DFT results

With r2SCAN meta-GGA, we obtain for Zr$_{4}$PtGa (I422) a density of states at the Fermi level with spin-orbit coupling of 0.84 per eV per atom. Calculations on Mg$_{6}$TiO$_{8}$ (Fm$\bar{3}$m) ([001] axis strained uniaxially by -1.5%) with SevenNet-0 (machine-learned potential) (remark: without LO-TO splitting) yield a highest-frequency Γ mode without LO–TO splitting of 614 cm-1. With PBEsol+DMFT at 600 K, we obtain for delafossite AgNiO$_{2}$ (R$\bar{3}$m) a spectral weight on magnetic ions normalised to the total at the poorer edge of the DMFT energy gap, assigned 0 if there is no gap or a broad band sets it of 0.00 %. Calculations on a neutral silver-site vacancy in AgCuIn$_{2}$Se$_{4}$ (I$\bar{4}$) with r2SCAN meta-GGA yield a net moment change per monovacancy (ΔM$_{vac}$) of 0.00 Bohr magnetons. Calculations on CoSi2 on Si(111), with segregated Be with r2SCAN meta-GGA yield a γ$_{int}$ of 0.73 J/m^2. With r2SCAN+U+rVV10, we obtain for TlSr$_{2}$MnCl$_{8}$ (P2/m) a hole effective mass along [10$\bar{1}$] of 0.59 m_0 and a b-axis hole effective mass of 1.1 m_0. With r2SCAN+rVV10, we obtain for the (011) surface of Ba2GaSbS5 (Pnma) (ending in BaS over SbS2) a shift of the outer S atoms toward the vacuum, relative to the slab midplane of -0.05 Å and a shift of the outer Ba atoms toward the vacuum, relative to the slab midplane of -0.19 Å. With PET-OMat-S (machine-learned potential), we obtain for Ti$_{6}$LiZn$_{2}$Sn$_{3}$ (C2/m) a heat of formation of -0.3 eV atom⁻¹. With r2SCAN meta-GGA, we obtain for La2MnAgN (P4/mmm) a bare Drude plasma energy of 3.09 eV, a minimum principal-axis bare plasma energy ħω_p,min of 2.89 eV, a lowest plasmon frequency of 11.33 eV, a solar energy absorption of an opaque layer of 48 %, a T$_{vis}$ of a 10 nm film of 36 % and a width of the hyperbolic frequency range of 0.00 eV. Calculations on Hf$_{5}$Fe$_{4}$Ga (P4/mmm) with DFT (PBEsol) yield a theoretical band gap of 0.0 eV. Calculations on PdPt$_{2}$B (Cmcm) with r2SCAN meta-GGA yield a C$_{11}$ of 258 GPa, a C$_{12}$ of 231 GPa, a C$_{13}$ of 164 GPa, a C$_{22}$ of 257 GPa, a C$_{23}$ of 161 GPa and a C$_{33}$ of 457 GPa. Calculations on TiPd$_{5}$In$_{4}$ (P4/mmm) with r2SCAN meta-GGA yield a spectral reflectance R(λ) at 450 nm of 44 %, a spectral reflectance R(λ) at 550 nm of 55 %, a spectral reflectance R(λ) at 633 nm of 56 % and a spectral reflectance R(λ) at 650 nm of 58 %.